{"formula": "amorphous B20Fe57Hf13W10", "xc": "r2SCAN meta-GGA", "remark": "a learned potential made the glass", "mass density (ρ) [g cm⁻³]": 10.35, "average atomic coordination": 11.9, "average bond length d_avg [angstrom]": 2.566, "ΔE_f [eV per atom]": 0.0210}
{"formula": "I4/mcm SrS2(001) on F-43m CdSe(100)", "xc": "r²SCAN+rVV10 with HSE06 band edges", "valence band discontinuity ΔE_v (positive if higher in SrS2) [eV]": 1.05, "conduction band discontinuity ΔE_c (positive if higher in SrS2) [eV]": 2.04}
{"formula": "CaRuPb2O6", "sg": "R3", "case": "R3 order with 43% unlike pairs", "xc": "r2SCAN meta-GGA", "net spin moment [μ_B/atom]": 0.20}
{"formula": "C15H14ClN5O4", "sg": "C2/c, monoclinic", "xc": "r²SCAN+rVV10", "nearest-neighbour bond length d(H–N) [angstrom]": 1.02, "nearest-neighbour bond length d(C–H) [angstrom]": 1.08, "nearest-neighbour bond length d(C–N) [angstrom]": 1.33, "nearest-neighbour bond length d(O–Cl) [angstrom]": 1.44}
{"formula": "Zn2SnSiN4", "sg": "Pc, monoclinic", "xc": "HSE06 hybrid DFT", "calculated min. direct gap [eV]": 3.00}
{"formula": "Fr2KMo3F12", "sg": "R-3m, rhombohedral", "xc": "r²SCAN+U", "magnetic polarization J [T]": 0.10}
{"formula": "CoMnTeO6", "sg": "P42nm", "xc": "r²SCAN+U", "shear modulus μ [GPa]": 101, "Young's modulus E [GPa]": 261, "ν": 0.29, "calculated density [g cm⁻³]": 5.98, "B [GPa]": 201, "universal anisotropic index": 1.2}
{"formula": "Mg3Pd2PtIn3", "sg": "P-62m, hexagonal", "xc": "r2SCAN meta-GGA", "electric field gradient (EFG) V_zz at magnesium nuclei [×10²¹ V/m²]": -1.29, "(V_xx − V_yy)/V_zz at the Mg site": 0.27, "magnitude of e²qQ/h at the Mg site [MHz]": 6.23, "highest-frequency Mg NQR line [MHz]": 1.84, "electric field gradient (EFG) V_zz at indium nuclei [×10²¹ V/m²]": 5.05, "(V_xx − V_yy)/V_zz at the In site": 0.51}
{"formula": "KNaTe", "sg": "Pnma, orthorhombic", "case": "K_i, in the growth that favours it most", "xc": "r²SCAN+rVV10 with HSE06 band edges", "energy of formation for net charge +1 with the electron chemical potential at the VBM [eV]": -0.92, "energy of formation for net charge 0 with the electron chemical potential at the VBM [eV]": 1.92}
{"formula": "amorphous Si0.63Zn0.19Ti0.18O1.81", "xc": "r²SCAN+rVV10", "remark": "a learned potential made the glass; this method failed its lab check; its conductivities tend to be low", "Allen–Feldman (AF) thermal conductivity at T = 300 K [W/(m K)]": 0.774, "thermal diffusivity coefficient at 300 K [mm²/s]": 0.404}
{"formula": "chalcopyrite copper indium ditelluride", "xc": "SCAN+rVV10", "remark": "doubtful: it includes the strain energy of another functional's geometry", "formation energy from the elements [eV per atom]": -0.28, "observed": "formation enthalpy = -107.1 kJ/mol, or -0.2775 eV/atom"}
{"formula": "CeHCl2", "sg": "P63/mmc, hexagonal", "xc": "r²SCAN+rVV10", "average Bader volume of Ce [Å³]": 18.8, "average Bader volume of H [Å³]": 7.8, "average Bader volume of Cl [Å³]": 30.3}
{"formula": "MnGe (manganese monogermanide)", "sg": "C2/m, monoclinic", "xc": "r2SCAN meta-GGA", "maximum ρλ over the transport axes [×10⁻¹⁶ Ω m²]": 55.3}
{"formula": "Mg2PdAu6", "sg": "C2/m, monoclinic", "xc": "r2SCAN meta-GGA", "real part of the relative permittivity at 633 nm": -13, "optical dielectric constant (imaginary part, 633 nm)": 11}
{"formula": "K2LiTiAs2", "sg": "Ibam, orthorhombic", "xc": "r²SCAN+rVV10", "CBM effective mass [m_0]": 1.50}
{"formula": "CaMnPH", "sg": "P4/nmm, tetragonal", "xc": "r2SCAN meta-GGA", "shear modulus μ [GPa]": 41.6, "Young's modulus E [GPa]": 99.7, "ν": 0.20, "calculated density [g cm⁻³]": 3.34, "B [GPa]": 52.8, "universal anisotropic index": 0.46}